Calculated properties

TiPt6Ga [P4/mmm], neutral He_{i} defect, simulation box of 32 atoms by r2SCAN → density of states within about 0.4 eV of the Fermi energy 0.444 states/eV per atom
HfRh2Ag [P4/mmm], neutral Hf-on-Ag antisite, 32-atom cell by HISS (remark: doubtful) → density of states within about 0.4 eV of the Fermi energy 0.262 states/eV per atom
Ta4AlC3 [P63/mmc], Ti substituting for Ta (6-fold site), 12.5% Ti by HISS → density of states within about 0.4 eV of the Fermi energy 0.203 states/eV per atom
CoNiW2P4 [P-3m1], neutral Ni vacancy, 32-atom cell by HISS → density of states within about 0.4 eV of the Fermi energy 0.220 states/eV per atom